* NaLiIn$_2$Te$_4$ (I$\bar{4}$, tetragonal): r²SCAN+rVV10 shifted to the HSE06 gap static index of refraction (electronic only) 2.49, electronic dielectric constant 6.19, index of refraction n for 589 nm light 2.82, birefringence in the long-wavelength limit 0.001, 589 nm birefringence 0.061, E$_{onset}$ (direct absorption, α = 1/μm) 2.33 eV
* CaTi$_2$Pt$_2$ (I4/mmm, tetragonal): r2SCAN meta-GGA average volume of calcium atoms by Bader partitioning 14.2 Å³, average volume of titanium atoms by Bader partitioning 11.4 Å³, average volume of platinum atoms by Bader partitioning 31.8 Å³
* NbGe (Fm$\bar{3}$m, cubic): r2SCAN meta-GGA crystal density 7.63 g/cm3, cohesive energy (E$_{coh}$) 5.31 eV per atom, DOS at E$_F$ 0.682 per eV per atom
* Sr$_6$Sb$_2$N (P2$_1$/c, monoclinic): r²SCAN+rVV10 number of interstitial electrons per formula unit 0.84
* CaMgPd$_2$Ge$_2$ (P$\bar{3}$m1, trigonal): HSE06 hybrid DFT calculated VBM–CBM gap 0.00 eV
* ZrSeS (P3m1, trigonal), holes: HSE06+SOC Seebeck coefficient at 900 K and a carrier concentration of 1e+18 cm⁻³ 634 μV K⁻¹, Seebeck coefficient at 900 K and a carrier concentration of 1e+19 cm⁻³ 458 μV K⁻¹, Seebeck coefficient at 900 K and a carrier concentration of 1e+20 cm⁻³ 268 μV K⁻¹, Seebeck coefficient at 900 K and a carrier concentration of 1e+21 cm⁻³ 112 μV K⁻¹
* Cd$_2$ZnO$_3$ (Imm2, orthorhombic), electrons as charge carriers: HSE06+SOC Seebeck coefficient at 300 K and a carrier concentration of 1e+18 cm⁻³ -275 μV K⁻¹, Seebeck coefficient at 300 K and a carrier concentration of 1e+19 cm⁻³ -108 μV K⁻¹, Seebeck coefficient at 300 K and a carrier concentration of 1e+20 cm⁻³ -30 μV K⁻¹
* FrK$_2$Ag$_3$Bi$_2$ (R$\bar{3}$m, rhombohedral): r²SCAN+rVV10 shifted to the HSE06 gap static index of refraction (electronic only) 3.07, electronic dielectric constant 9.45, index of refraction n for 589 nm light 4.40, birefringence in the long-wavelength limit 0.185, 589 nm birefringence 1.191, E$_{onset}$ (direct absorption, α = 1/μm) 1.49 eV
* Rh$_3$InSnS$_2$ (R$\bar{3}$m, rhombohedral): r²SCAN shifted to the HSE06 gap+SOC static index of refraction (electronic only) 5.46, electronic dielectric constant 29.8, index of refraction n for 589 nm light 2.89, birefringence in the long-wavelength limit 1.679, 589 nm birefringence 0.392, E$_{onset}$ (direct absorption, α = 1/μm) 0.53 eV
* CsTlTiCl$_5$Br (Imm2, orthorhombic): HSE06 hybrid DFT (remark: without LO-TO splitting) highest phonon wavenumber at q = 0 (without LO–TO splitting) 332 cm⁻¹
* LiY$_3$Zn$_2$ (P$\bar{3}$m1, trigonal), (11$\bar{2}$2) facet: r2SCAN meta-GGA vacuum work function 3.10 eV
* KSe (Immm, orthorhombic): HSE06 hybrid DFT calculated VBM–CBM gap 1.95 eV
* YCuO$_3$ (Pnma, orthorhombic), barium incorporated on the yttrium sublattice (Ba$_\text{Y}$), site fraction 1/8: DFT (PBEsol) M$_{tot}$ per cell 0.978 μB, largest single-site spin moment (m$_{max}$) 0.110 μB
* InAs (P6$_3$/mmc, hexagonal): HSE12s density of states N(E) averaged over approximately E$_F$ ± 0.2 eV 0.298 states/eV per atom, mean carrier speed at the Fermi energy 8.382 10⁵ m/s
* βII-Li$_2$FeSiO$_4$: r²SCAN+U enthalpy of formation -2.49 eV per atom
* TlMgMnCl$_5$ (C2/c, monoclinic): r²SCAN+U+rVV10 magnetization M 0.00 Bohr magnetons per atom